DFT results

Cs4CeAc3S8 (space group R-3m, rhombohedral) was studied in r2SCAN+rVV10, where its site moments (Ce) equals 1.00 μB.